{"compound": "NH4NiPO4·6H2O", "space_group": "Pmn21", "method": "r2SCAN+U+rVV10 shifted to the HSE06 gap", "refractive index in the long-wavelength limit": 1.52, "ε∞": 2.31, "refractive index n (λ = 589 nm)": 1.53, "long-wavelength refractive-index anisotropy": 0.008, "birefringence Δn at 589 nm": 0.008, "Abbe number (νd)": 79, "measured": "refractive index = 1.53 (at 589 nm, middle principal value)"}
{"compound": "Mo2WTe6", "space_group": "P3m1", "method": "r2SCAN shifted to the HSE06 gap + SOC", "refractive index in the long-wavelength limit": 3.77, "ε∞": 14.2, "refractive index n (λ = 589 nm)": 4.50, "long-wavelength refractive-index anisotropy": 0.851, "birefringence Δn at 589 nm": 1.105, "photon energy at which the direct absorption coefficient reaches 1 μm⁻¹ [eV]": 1.22}
{"compound": "Hg2K3Cl2F5", "space_group": "I4/mmm", "method": "r2SCAN shifted to the HSE06 gap", "refractive index in the long-wavelength limit": 1.64, "ε∞": 2.68, "refractive index n (λ = 589 nm)": 1.67, "long-wavelength refractive-index anisotropy": 0.075, "birefringence Δn at 589 nm": 0.082, "Abbe number (νd)": 30}
{"compound": "AgC3O5N5", "space_group": "P21/c", "method": "r2SCAN shifted to the HSE06 gap", "refractive index in the long-wavelength limit": 1.93, "ε∞": 3.72, "refractive index n (λ = 589 nm)": 2.04, "long-wavelength refractive-index anisotropy": 0.236, "birefringence Δn at 589 nm": 0.304, "photon energy at which the direct absorption coefficient reaches 1 μm⁻¹ [eV]": 2.77}
{"compound": "ThPb2Cl8", "space_group": "Cm", "method": "r2SCAN shifted to the HSE06 gap + SOC", "refractive index in the long-wavelength limit": 2.08, "ε∞": 4.33, "refractive index n (λ = 589 nm)": 2.16, "long-wavelength refractive-index anisotropy": 0.195, "birefringence Δn at 589 nm": 0.223, "Abbe number (νd)": 19}
{"compound": "Gd2Pb2O7 pyrochlore", "method": "r2SCAN shifted to the HSE06 gap", "refractive index in the long-wavelength limit": 2.19, "ε∞": 4.80, "refractive index n (λ = 589 nm)": 2.29, "photon energy at which the direct absorption coefficient reaches 1 μm⁻¹ [eV]": 2.95, "calculated absorption onset relative to the band gap [eV]": 0.69, "photon energy at which the direct absorption coefficient reaches 10 μm⁻¹ [eV]": 3.52}
{"compound": "Na7PaO6", "space_group": "R3", "method": "r2SCAN shifted to the HSE06 gap", "refractive index in the long-wavelength limit": 1.70, "ε∞": 2.89, "refractive index n (λ = 589 nm)": 1.73, "long-wavelength refractive-index anisotropy": 0.010, "birefringence Δn at 589 nm": 0.011, "Abbe number (νd)": 30}
{"compound": "HgCs2SBr6", "space_group": "I4/mmm", "method": "r2SCAN+rVV10 shifted to the HSE06 gap", "refractive index in the long-wavelength limit": 2.37, "ε∞": 5.61, "refractive index n (λ = 589 nm)": 2.91, "long-wavelength refractive-index anisotropy": 0.164, "birefringence Δn at 589 nm": 0.247, "photon energy at which the direct absorption coefficient reaches 1 μm⁻¹ [eV]": 2.23}